{"formula": "barium trimolybdate", "sg": "P21/c", "case": "V_O, 4e site (0.11, 0.61, 0.66)", "xc": "r2SCAN with HSE06 band edges", "remark": "further charges may be stable", "charge-state transition level (2+/+) referenced to the VBM [eV]": 2.87, "charge-state transition level (2+/+) under the CBM [eV]": 0.89}
{"formula": "IGZO", "sg": "P2/m", "case": "Al_Ga–Li_Zn center, modeled as an ordered alloy", "xc": "PBE0", "charge-state transition level (+/0) referenced to the VBM [eV]": 0.62, "charge-state transition level (0/-) referenced to the VBM [eV]": 0.86}
{"formula": "xenotime terbium phosphate", "case": "N_O", "xc": "HSE06 hybrid DFT", "remark": "4f levels left out", "charge-state transition level (+/0) referenced to the VBM [eV]": 1.38, "charge-state transition level (+/0) under the CBM [eV]": 6.50, "charge-state transition level (0/-) referenced to the VBM [eV]": 2.82, "charge-state transition level (0/-) under the CBM [eV]": 5.06}
{"formula": "AgCdCuS4Si", "sg": "I-4", "case": "Al_Si", "xc": "DD-RSH-CAM", "charge-state transition level (0/-) referenced to the VBM [eV]": 1.09, "charge-state transition level (0/-) under the CBM [eV]": 1.62}
{"formula": "CdCsErTe3", "sg": "Cmcm", "case": "V_Er", "xc": "r2SCAN+rVV10 with HSE06 band edges", "remark": "further charges may be stable; 4f levels left out", "charge-state transition level (+/-) referenced to the VBM [eV]": 0.50, "charge-state transition level (+/-) under the CBM [eV]": 1.69, "charge-state transition level (2-/3-) referenced to the VBM [eV]": 1.11, "charge-state transition level (2-/3-) under the CBM [eV]": 1.09}
{"formula": "wurtzite zinc oxide", "sg": "P63mc", "case": "V_Zn–V_Zn center", "xc": "HSE06 hybrid DFT", "remark": "v_Zn–v_Zn(-4) may not be converged", "charge-state transition level (3-/4-) referenced to the VBM [eV]": 2.46, "charge-state transition level (3-/4-) under the CBM [eV]": 0.07}
{"formula": "BBa2FN2", "sg": "Pnma", "case": "N_F", "xc": "r2SCAN with HSE06 band edges", "charge-state transition level (0/-) referenced to the VBM [eV]": 1.07, "charge-state transition level (0/-) under the CBM [eV]": 2.62, "charge-state transition level (-/2-) referenced to the VBM [eV]": 2.22, "charge-state transition level (-/2-) under the CBM [eV]": 1.47}
{"formula": "rutile tin dioxide", "sg": "P42/mnm", "case": "B_i", "xc": "r2SCAN with HSE06 band edges", "remark": "further charges may be stable", "charge-state transition level (3+/2+) referenced to the VBM [eV]": 2.62, "charge-state transition level (3+/2+) under the CBM [eV]": 0.22, "charge-state transition level (2+/+) under the CBM [eV]": 0.10, "charge-state transition level (+/0) under the CBM [eV]": 0.02}
{"formula": "yttrium pentaphosphate", "sg": "C2/c", "case": "V_Y, 4e site (0, 0.47, 0.25)", "xc": "r2SCAN with HSE06 band edges", "charge-state transition level (2+/+) referenced to the VBM [eV]": 0.94, "charge-state transition level (2+/+) under the CBM [eV]": 6.55, "charge-state transition level (+/0) referenced to the VBM [eV]": 1.33, "charge-state transition level (+/0) under the CBM [eV]": 6.16, "charge-state transition level (2-/3-) referenced to the VBM [eV]": 4.26, "charge-state transition level (2-/3-) under the CBM [eV]": 3.24}
{"formula": "AlGa3Sb4", "sg": "P-43m", "case": "Si_Al", "xc": "r2SCAN+rVV10 with HSE06 band edges", "remark": "further charges may be stable", "charge-state transition level (+/0) referenced to the VBM [eV]": 1.05, "charge-state transition level (+/0) under the CBM [eV]": 0.01}
{"formula": "bixbyite scandium oxide", "case": "N_O", "xc": "r2SCAN meta-GGA", "charge-state transition level (4+/2+) referenced to the VBM [eV]": 0.50, "charge-state transition level (2+/0) referenced to the VBM [eV]": 1.02, "charge-state transition level (0/-) referenced to the VBM [eV]": 1.45}
{"formula": "Dy2O3", "sg": "P-3m1", "case": "Fe on Dy's site", "xc": "r2SCAN with HSE06 band edges", "remark": "4f levels left out", "charge-state transition level (3+/2+) referenced to the VBM [eV]": 0.20, "charge-state transition level (3+/2+) under the CBM [eV]": 5.55, "charge-state transition level (2+/+) referenced to the VBM [eV]": 0.39, "charge-state transition level (2+/+) under the CBM [eV]": 5.36, "charge-state transition level (+/0) referenced to the VBM [eV]": 1.04, "charge-state transition level (+/0) under the CBM [eV]": 4.71}
{"formula": "CdTe2Zn", "sg": "P-4m2", "case": "H_i", "xc": "HSE06 hybrid DFT", "charge-state transition level (+/-) referenced to the VBM [eV]": 1.11, "charge-state transition level (+/-) under the CBM [eV]": 0.71}
{"formula": "celestine (strontium sulfate)", "sg": "Pnma", "case": "F_O, 4c site (0.2, 0.25, 0.54)", "xc": "DD-RSH-CAM", "charge-state transition level (+/-) referenced to the VBM [eV]": 5.45, "charge-state transition level (+/-) under the CBM [eV]": 5.23}
{"formula": "gamma-silicon nitride", "case": "V_N", "xc": "HSE06 hybrid DFT", "charge-state transition level (3+/2+) referenced to the VBM [eV]": 1.05, "charge-state transition level (3+/2+) under the CBM [eV]": 3.70, "charge-state transition level (2+/+) referenced to the VBM [eV]": 1.25, "charge-state transition level (2+/+) under the CBM [eV]": 3.50, "charge-state transition level (+/0) referenced to the VBM [eV]": 3.93, "charge-state transition level (+/0) under the CBM [eV]": 0.82}
{"formula": "antiperovskite Sr3SnO", "sg": "Pm-3m", "case": "interstitial Sr", "xc": "r2SCAN+rVV10 with HSE06 band edges", "remark": "further charges may be stable", "charge-state transition level (2+/+) referenced to the VBM [eV]": 0.15, "charge-state transition level (2+/+) under the CBM [eV]": 0.00, "charge-state transition level (+/0) referenced to the VBM [eV]": 0.16, "charge-state transition level (+/0) under the CBM [eV]": 0.00}